Task: estimate the anisotropic Eliashberg theory in r²SCAN result for tetragonal B2CPmPt2 (I4/mmm).
Answer: Tc within anisotropic Migdal-Eliashberg theory at the r2SCAN level 2.0 K

Task: estimate the r²SCAN result for tetragonal ordered CaHf0.5Ti0.5O3 (P4/mbm).
Answer: ΔHf -3.57 eV/atom